First-principles data

Ga4P2AsSb in P3m1, No. 156 by DFT (PBEsol) → bulk elastic modulus 68 GPa
ZnAl2SnP4 in I-4, No. 82 by r2SCAN+rVV10 → bulk elastic modulus 84 GPa
Cu2InTe3 in Cc, No. 9 by r2SCAN+rVV10 → bulk elastic modulus 56 GPa
Y3Pd4Al7 in C2/m, No. 12 by DFT (r2SCAN) → bulk elastic modulus 109 GPa
Sr3CaSn4O12 in Pm, No. 6 by DFT (r2SCAN) → bulk elastic modulus 163 GPa
AgCuCdSiTe4 in I-4, No. 82 by r2SCAN+rVV10 → bulk elastic modulus 52 GPa
HoCoO3 in Pnma, No. 62 by DFT (r2SCAN) → bulk elastic modulus 228 GPa
Na2MgSn in P63/mmc, No. 194 by DFT (r2SCAN) → bulk elastic modulus 26 GPa
MnGaAlTe3Se in P2, No. 3 by r2SCAN+rVV10 → bulk elastic modulus 35 GPa
Pd6Al5 in Immm by DFT (r2SCAN) → bulk elastic modulus 152 GPa
Pr2O2Te in I4/mmm by DFT (r2SCAN) → bulk elastic modulus 76 GPa
BaMg2AgAu in I4mm by PET-OMat-S (machine-learned potential) → bulk elastic modulus 37 GPa
W2MnB2 in P4/mbm, No. 127 by r2SCAN+rVV10 → bulk elastic modulus 319 GPa
Sr2NiAuAs2 in P-6m2 by DFT (r2SCAN) → bulk elastic modulus 68 GPa
Mn2FeSn3 in Cmmm, No. 65 by DFT (r2SCAN) → bulk elastic modulus 74 GPa
CoPd3Sn4 in P-3m1 by DFT (PBEsol) → bulk elastic modulus 127 GPa
CoGeTe in Pbca by r2SCAN+rVV10 → bulk elastic modulus 116 GPa
RuAl7 in P4/mmm by hybrid DFT (HSE06) → bulk elastic modulus 114 GPa
LaHfPt in I4/mmm, No. 139 by DFT (r2SCAN) → bulk elastic modulus 96 GPa
TaAgGa2 in P4/mmm, No. 123 by DFT (r2SCAN) → bulk elastic modulus 145 GPa
La2GaGe2 in Immm by r2SCAN+rVV10 → bulk elastic modulus 67 GPa
Ca3ZnAl3 in C2/m, No. 12 by DFT (r2SCAN) → bulk elastic modulus 43 GPa
Sc2MoAl3 in R-3m, No. 166 by PET-OMAD-S (machine-learned potential) → bulk elastic modulus 96 GPa
NbS2BrCl in P-1, No. 2 by r2SCAN+rVV10 → bulk elastic modulus 29 GPa
Sb4Te3Se3 in Cm by r2SCAN+rVV10 → bulk elastic modulus 32 GPa
HgSnGePAs in Pm, No. 6 by PET-MAD-S 1.6 (machine-learned potential) → bulk elastic modulus 43 GPa
NbTi3CN3 in P3m1 by DFT (PBEsol) → bulk elastic modulus 274 GPa
Co2Zn3Si in Fd-3m, No. 227 by DFT (r2SCAN) → bulk elastic modulus 155 GPa
rock salt ZnS by DFT (r2SCAN) → bulk elastic modulus 98 GPa; vs observed: bulk modulus 103.6 GPa (6-coordinate, high-pressure phase)
KNaAl2O(AsO4)2 in Pnma by DFT (r2SCAN) → bulk elastic modulus 71 GPa
CaAuAs in P63mc by DFT (r2SCAN) (remark: doubtful) → bulk elastic modulus 69 GPa
Sc2AuGe in P21/m, No. 11 by DFT (r2SCAN) → bulk elastic modulus 101 GPa